Computed values

Ba3SnBr2 [Immm] was studied in PET-OMat-S (machine-learned potential), where its unit cell volume (Z = 2) equals 510.2 Å³.
Within LDA, Cd3MgSSe3 [Pm] is found to have a unit cell volume (8 atoms) of 207.6 Å³ and a volume per atom of 25.95 Å³.
CsRbAg2S2 [P4mm] was studied in r2SCAN, where its unit cell volume (6 atoms) equals 162.1 Å³.
Ni₂AgSn [P6₃/mmc] was studied in PET-OMat-S (machine-learned potential), where its unit cell volume equals 124.6 Å³, its number of formula units Z equals 2 and its volume per atom equals 15.57 Å³.
Within r2SCANh, Tl3AsSe3 [R3m] is found to have a unit cell volume (hexagonal axes) of 633.4 Å³, a number of formula units Z of 3 and a volume per atom of 30.16 Å³.
Within r2SCAN+D3(BJ), Pd₄Te₃SeCl₈ [Cm] is found to have a unit cell volume (32 atoms) of 743.1 Å³ and a volume per atom of 23.22 Å³.
Ca₅(BO₃)₃F [Cm] was studied in optB86b-vdW, where its unit cell volume (Z = 2) equals 452.2 Å³ and its volume per atom equals 12.56 Å³.
Within r2SCAN+rVV10, K₂CeMgS₄ [P2/m] is found to have a unit cell volume of 197.7 Å³ and a number of formula units Z of 1.